GeSiC3 (space group R-3m) by HSE06 => calculated largest eigenvalue gap in the neighborhood of the Fermi level 0.789 eV, calculated highest occupied to lowest unoccupied eigenvalue gap 0.789 eV
LaNOSr (space group R3m) by r2SCAN => volume per atom 18.1 Å³/atom
Nb3Sb2V3 (space group Pmm2) by r2SCAN => average Bader charge of Nb 0.34 e, average Bader charge of V 0.47 e, average Bader charge of Sb -1.22 e
InLa3O3 (space group C2/m), neutral interstitial C atom (C_i), 28-atom cell, from the pure elements by vdW-DF (remark: doubtful: it includes the strain energy of another functional's geometry) => defect formation enthalpy ΔHf 1.34 eV
GdO4V2 (space group I4_1/amd) by harmonic phonons in HSE06 (with PBEsol+U's Born charges) => highest zone-centre mode wavenumber from HSE06 neglecting LO/TO splitting 661 cm-1, HSE06 imaginary soft-mode frequency (most negative value, 0 if none) -215 cm-1, wavenumber of the lowest-lying q = 0 optical phonon at the HSE06 level (negative for an unstable mode) -215 cm-1, minimum phonon frequency over cell-doubling q-points from HSE06 (negative values denote imaginary frequencies) -164 cm-1, maximum phonon frequency (HSE06) 667 cm-1
Sb3Te (space group R-3m) by r2SCAN+rVV10 => bulk modulus K 60 GPa
BRu2 (space group P6_3/mmc) by r2SCAN => ΔHf -0.18 eV/atom
AlIn4N4Sb (space group R3m) by MGGAC => calculated band gap Eg 0.00 eV
Cu2CdSiS4 (space group Pmn21), at 300 K by r2SCAN => cutoff frequency for 50% of the phonon heat transport 35 cm-1, cutoff frequency for 90% of the phonon heat transport 55 cm-1
rutile GeO2 (space group P42/mnm), As on Ge's site next to Si on Ge's site by PBE0 => Eb (> 0 is attractive) for As_Ge^{•} + Si_Ge^{×} ⇌ (As_Ge-Si_Ge)^{•} 0.02 eV, Eb (> 0 is attractive) for As_Ge′ + Si_Ge^{×} ⇌ (As_Ge-Si_Ge)′ 0.22 eV
La3RhZn (space group C2/m) by r2SCAN => unscreened free-electron (Drude) plasma energy 2.31 eV, lowest principal unscreened plasma frequency 2.03 eV, lowest plasmon energy 11.23 eV, plasmonic quality factor −ε1/ε2 at 633 nm 0.29, solar absorptivity of the opaque material 39 %, luminous transmittance T_lum for a 10 nm thin film 25 %
AlMg2 (space group P-62m) by r2SCAN => minimum Mg–Al interatomic distance 2.87 Å